O3-NaCrO2 (R-3m), double counting: following, kelvin: 600 | PBEsol+DMFT at 600 K, paramagnetic | paramagnet's largest lasting local moment along one axis by DMFT 2.9 μB | largest instantaneous local moment along one axis by DMFT 3.06 μB
monoclinic NaNiO2, double counting: following, kelvin: 600 | PBEsol+DMFT at 600 K, paramagnetic | paramagnet's largest lasting local moment along one axis by DMFT 1.0 μB | largest instantaneous local moment along one axis by DMFT 1.35 μB
Ba2CuO2Cl2 (I4/mmm), double counting: following, kelvin: 600 | PBEsol+DMFT at 600 K, paramagnetic | paramagnet's largest lasting local moment along one axis by DMFT 0.8 μB | largest instantaneous local moment along one axis by DMFT 0.92 μB